MgZnSe2 (P-4m2), Se on Zn's site by r2SCAN+rVV10 with HSE06 band edges → 0–0 transition energy for hole capture starting from charge state -1 1.90 eV, Franck–Condon shift for hole capture at charge -1 1.23 eV, mean phonon energy ħω for hole capture at q = -1 9 meV, S (Huang–Rhys, lower bound) for h⁺ capture at q = -1 131.9, classical barrier height E<sub>b</sub> for nonradiative h⁺ capture at q = -1 0.09 eV, PL peak position for radiative hole capture by the -1 charge state 0.67 eV
CoNi<sub>4</sub>Zn<sub>2</sub>Si<sub>8</sub> (cobalt nickel zinc silicide) (R-3m) by PBEsol → net magnetization 0.00 μ_B/atom
LiCrF<sub>4</sub> (lithium chromium fluoride) (I4<sub>1</sub>md) by HSE06 → calculated band gap 5.23 eV
Zn<sub>4</sub>CdTe<sub>4</sub>Se (Imm2) by GW (G₀W₀@r2SCAN) → calculated smallest direct band-gap energy E<sub>g</sub>,dir 2.25 eV, spectral weight of the quasiparticle peak at the VBM 0.78, quasiparticle weight at the conduction band minimum 0.80, calculated fundamental gap including spin–orbit effects 2.02 eV, calculated E<sub>g</sub>^dir (with SOC) 2.02 eV
CaMn(BO3)2 (R-3) by r2SCAN+U → B/G ratio 1.95, longitudinal sound velocity 8.09 km s⁻¹, transverse wave speed c<sub>T</sub> 4.46 km s⁻¹, average speed of sound 4.97 km s⁻¹, θ<sub>D</sub> 686 K, κ<sub>L</sub>,min 2.0 W/(m K)
MgMnF<sub>4</sub> (magnesium manganese fluoride) (C2/c) by r2SCAN+U and HSE06 → static relative permittivity 8.2
Bi<sub>6</sub>TeO<sub>12</sub> (R-3), substitutional N on the O site (N<sub>O</sub>), site 18f at 0.04 0.17 0.88 by r2SCAN+rVV10 with HSE06 band edges → (0/+) thermodynamic transition level above the valence band edge 0.74 eV, donor ionization energy (0/+) 2.79 eV, acceptor ionization energy (-/0) 1.20 eV, (-/0) thermodynamic transition level below the conduction band edge 2.33 eV
Y3IrGe3 (C2/m) by the RPA on a reaction (on r2SCAN's orbitals) → RPA reaction energy for release of solid Y 1.62 eV per Y atom
CrNi<sub>9</sub>Sb<sub>2</sub> (chromium nickel antimonide) (P4/mmm), Sb-121 Mossbauer data by r2SCAN → isomer shift (IS) at the Sb site relative to InSb 3.06 mm/s, e²qQ for Sb -0.56 mm/s, principal component of the electric field gradient at the antimony site 1.28 ×10²¹ V/m², EFG asymmetry (Sb) 0.00
Ca<sub>2</sub>N<sub>2</sub>Br (C2/c) by r2SCAN → Drude plasma energy ħΩ_p 2.49 eV, Fermi velocity v<sub>F</sub> (rms) 4.17 ×10⁵ m/s, λ × ρ<sub>0</sub> 39.6 ×10⁻¹⁶ Ω m², minimum plasma frequency 0.44 eV, max. plasma freq. 3.96 eV, electrical resistivity times electron mean free path (ρ·λ) for transport along the best axis 16.4 ×10⁻¹⁶ Ω m²
Sc4AlC2Sb (P-6m2) by r2SCAN → Drude plasma energy ħΩ_p 4.38 eV, Fermi velocity v<sub>F</sub> (rms) 6.79 ×10⁵ m/s, λ × ρ<sub>0</sub> 20.7 ×10⁻¹⁶ Ω m², minimum plasma frequency 0.46 eV, max. plasma freq. 5.36 eV, electrical resistivity times electron mean free path (ρ·λ) for transport along the best axis 14.0 ×10⁻¹⁶ Ω m²
Nb2NiSe6 (C2/m) by r2SCAN+rVV10 → V/N 21.4 Å^3/atom